Simulation summary

H2 Mg1 O10 P2 V2 (P-1)
functional: r2SCAN+U shifted to the HSE06 gap
principal refractive index at 589 nm (axis inclined 48° to c): 1.70
refractive index at 589 nm in a direction 23° from the a axis: 1.76
refractive index for 589 nm light polarised at an angle of 15° to the b-axis: 1.80

Ir2 O7 V1 (Pna2₁)
functional: r2SCAN+rVV10
crystal density: 8.71 g/cm3
formation energy ΔEcp relative to the most competing phases: 79 meV/atom
cohesive energy (E_coh): 5.40 eV per atom
Fermi-level density of states: 0.35 per eV per atom

schreibersite (Fe₂NiP)
functional: DFT-r2SCAN
compression modulus: 180 GPa

Pt5 Ru1 (C2/m)
functional: DFT-r2SCAN
Ru 4d projected DOS at the Fermi level (states/eV per Ru atom): 1.78
Pt 5d projected DOS at the Fermi level (states/eV per Pt atom): 1.25

Pnma LaBO3(011) on Cm ScAl3N4(010) [wurtzite (11-20)]
functional: r2SCAN+rVV10 with HSE06 band edges
valence band offset (LaBO₃ relative to ScAl₃N₄): -1.27 eV
conduction band offset (LaBO₃ relative to ScAl₃N₄): 0.43 eV

Ce3 Rb3 Se8 Tl1 (R-3m)
functional: r2SCAN+rVV10
mean Rb Bader volume: 29.4 Å3
mean Tl Bader volume: 23.6 Å3
mean Ce Bader volume: 20.5 Å3
mean Se Bader volume: 39.3 Å3

Ca1 F10 Fe2 (Pc)
functional: DFT-HSE06
maximum magnitude of the atomic-sphere moment μ(Fe): 3.21 Bohr magnetons

Fm-3m Au(111) on F-43m ZnS(111)A
functional: r2SCAN+rVV10 with HSE06 band edges
remark: this method failed a lab check: a barrier's change between two metals on one substrate
electron Schottky barrier: 1.95 eV
hole Schottky barrier: 1.45 eV
expt.: Au on ZnS: Schottky barrier for electrons 2 eV (300 K)

Ba2 Cu1 O7 Si2 (P-42₁m), at 300 K
functional: DFT-r2SCAN
lattice contribution to the thermal conductivity: 1.8 W/(m K)
κ_lat without phonon-isotope scattering: 1.8 W/(m K)
lattice thermal conductivity of a polycrystal with 100 nm grains: 1.4 W/(m K)
lattice component of thermal diffusivity: 0.92 mm²/s
isochoric volumetric heat capacity: 1.98 MJ/(m³ K)
heat-capacity-weighted relative anharmonic linewidth (% of phonon frequency): 4.0

Hf1 O4 Zn2 (C2/m), free holes
functional: r2SCAN with spin–orbit coupling
absolute Seebeck coefficient S(T = 900 K) at doping level N = 1e+18 cm⁻³: 831 uV/K
absolute Seebeck coefficient S(T = 900 K) at doping level N = 1e+19 cm⁻³: 633 uV/K
absolute Seebeck coefficient S(T = 900 K) at doping level N = 1e+20 cm⁻³: 436 uV/K
absolute Seebeck coefficient S(T = 900 K) at doping level N = 1e+21 cm⁻³: 253 uV/K

Al2STe2 (I41md)
functional: DFT-PBEsol
lowest optical phonon frequency at Γ (imaginary shown as negative): 39.99 cm-1
average ε∞: 5.699
long-wavelength index of refraction (isotropic average): 2.387

Ba2YbSbO6 (Fm-3m), at 300 K
functional: DFT-r2SCAN
lattice contribution to the thermal conductivity: 5.7 W/(m K)
κ_lat without phonon-isotope scattering: 5.7 W/(m K)
lattice thermal conductivity of a polycrystal with 100 nm grains: 4.2 W/(m K)
lattice component of thermal diffusivity: 2.4 mm²/s
isochoric volumetric heat capacity: 2.32 MJ/(m³ K)
heat-capacity-weighted relative anharmonic linewidth (% of phonon frequency): 1.9

F12 Li3 Na3 V2 (R-3c)
functional: r2SCAN+U
E_above_hull: 0.0 meV/atom
crystal density: 2.98 g/cm3
expt.: F12 Li3 Na3 V2 (garnet, Ia-3d): density 2.93 g/cm³ (powder, experimental density, not X-ray)

Lu4Sc2C3S3 (C2/c)
functional: DFT-r2SCAN
ΔEf: -1.5 eV per atom

Al3 Ti4 (P6/mmm)
functional: DFT-r2SCAN
interband contribution to ε2 at 0.5 eV: 82
interband contribution to ε2 at 0.75 eV: 59
interband contribution to ε2 at 1 eV: 42
interband contribution to ε2 at 1.25 eV: 33
interband contribution to ε2 at 1.5 eV: 31
interband contribution to ε2 at 2 eV: 20

SrGeO3 (P-1), interstitial H
functional: the study of a defect (r2SCAN, against HSE06's band edges, with one trapped carrier's self-interaction removed)
defect formation energy E_f (EF at midgap, most favorable chemical potentials): 0.03 eV

As1 Sb1 Se2 Y4 (P2/m)
functional: r2SCAN+rVV10
compression modulus: 78 GPa

As1 Ga1 In3 Sb3 (R3m), (11-20)-oriented surface, 11.2 Å film
functional: vdW-DF3-opt2
surface ionization energy: 4.8 eV

BaPt4Ge12 (Im-3)
functional: DFT-r2SCAN
pressure coefficient of the highest-frequency mode: 3.6 cm-1/GPa
Gruneisen parameter of the highest phonon mode: 1.73
minimum of −∂ln ωi/∂ln V over modes with ωi ≥ 50 cm-1: 0.0
incompressibility: 109 GPa

Ga1 Ge2 Y2 (Immm), (110)-oriented surface
functional: DFT-r2SCAN
work function: 4.3 eV

Er1 O4 Tb1 (Cm)
functional: DFT-r2SCAN
E_CB2 − E_CB1: 1.10 eV

O6 Sr2 Ta1 Tl1 (Fm-3m)
functional: PET-MAD-S 1.6 (machine-learned potential)
compression modulus: 148 GPa

TiTa4Nb3 (Pmmm)
functional: DFT-r2SCAN
mean Bader effective charge QB of Ti: 0.99 e
mean Bader effective charge QB of Ta: -0.26 e
mean Bader effective charge QB of Nb: 0.02 e

P4/mmm MnIr(110) on Pm-3m KMgH3(110)
functional: r2SCAN+rVV10 with HSE06 band edges
remark: this method failed a lab check: a barrier's change between two metals on one substrate
electron Schottky barrier: 0.94 eV
hole Schottky barrier: 2.68 eV